cubic Ba3La (Fm-3m, no. 225) was studied in PET-OMat-S (machine-learned potential), where its unit cell volume equals 882.4 Å³ and its number of formula units Z equals 4.
Within r2SCAN, cubic Pt3Bi2S2 (I2_13, no. 199) is found to have a unit cell volume (Z = 4) of 613.2 Å³.
Within r2SCAN, trigonal BiPt2O6 (P-31m, no. 162) is found to have a unit cell volume (Z = 1) of 113.9 Å³.
Within PBEsol, monoclinic Ta2PdNiSi4 (Pm, no. 6) is found to have a unit cell volume (Z = 1) of 115.1 Å³.
monoclinic Sn7Ge6Pb3 (Pm, no. 6) was studied in HSE06, where its unit cell volume equals 502.2 Å³, its number of formula units Z equals 1 and its volume per atom equals 31.39 Å³.
Within PET-MAD-S 1.6+D3(BJ) (machine-learned potential), orthorhombic I4BrF3 (Imm2, no. 44) is found to have a unit cell volume (Z = 2) of 488.4 Å³.
monoclinic Sc2PtRh7In6 (Pm, no. 6) was studied in PET-OMat-S (machine-learned potential), where its unit cell volume (Z = 1) equals 272.2 Å³ and its volume per atom equals 17.02 Å³.
Within r2SCAN, orthorhombic Cu2SiTe3 (Imm2, no. 44) is found to have a unit cell volume (12 atoms) of 312.2 Å³.
hexagonal TaMoSi2N5 (P-6m2, no. 187) was studied in r2SCAN, where its unit cell volume (18 atoms) equals 191.7 Å³.
monoclinic AgS4 (C2/c, no. 15) was studied in PBE, where its unit cell volume (Z = 8) equals 1235 Å³ and its volume per atom equals 30.88 Å³.
Within SCAN, HgO (P63mc) is found to have a unit cell volume of 139.7 Å³ and a number of formula units Z of 4.
RaSrCaFeS6 (F-43m) was studied in PBEsol, where its unit cell volume equals 907.9 Å³ and its number of atoms in the cell equals 40.
Within LDA, trigonal AlScO3 (P3m1, no. 156) is found to have a unit cell volume (5 atoms) of 53.13 Å³.
triclinic C6H12N2PdS4 (P-1, no. 2) was studied in PET-OMat-S+D3(BJ) (machine-learned potential) (remark: doubtful: it relaxed to a cell whose proportions differ from the given one's by over 8%), where its unit cell volume (Z = 1) equals 277.3 Å³ and its volume per atom equals 11.09 Å³.
orthorhombic Cu2NiSn (Cmcm, no. 63) was studied in PBE, where its unit cell volume equals 223.8 Å³, its number of atoms in the cell equals 16 and its volume per atom equals 13.99 Å³.
rhombohedral NaInSe2 (R-3m, no. 166) was studied in PBE, where its unit cell volume (hexagonal axes) equals 297.7 Å³, its number of atoms in the cell equals 12 and its volume per atom equals 24.81 Å³.
Within r2SCAN, monoclinic BaCdAlF7 (P2_1/c, no. 14) is found to have a unit cell volume (Z = 4) of 534.8 Å³ and a volume per atom of 13.37 Å³.
Al4Se3S2 (C2/m) was studied in PET-OMat-S (machine-learned potential), where its unit cell volume (Z = 2) equals 360.1 Å³.
Sc4RuZn (P4/mmm) was studied in SevenNet-0 (machine-learned potential) (remark: doubtful: it relaxed to a cell whose proportions differ from the given one's by over 8%), where its unit cell volume equals 119.1 Å³ and its number of formula units Z equals 1.
Within PBEsol, trigonal Cs2LiMnI6 (P-3m1, no. 164) is found to have a unit cell volume (10 atoms) of 371.5 Å³.
tetragonal NbPt (P4/mmm, no. 123) was studied in r2SCAN, where its unit cell volume (2 atoms) equals 32.30 Å³.
monoclinic HgTeSe2 (P2_1/c, no. 14) was studied in r2SCAN+rVV10, where its unit cell volume equals 463.4 Å³ and its number of formula units Z equals 4.
Within r2SCAN, hexagonal La3NbSn5 (P6_3/mcm, no. 193) is found to have a unit cell volume (Z = 2) of 502.0 Å³ and a volume per atom of 27.89 Å³.
orthorhombic YTc2 (Pnma, no. 62) was studied in r2SCAN, where its unit cell volume equals 221.9 Å³, its number of atoms in the cell equals 12 and its volume per atom equals 18.49 Å³.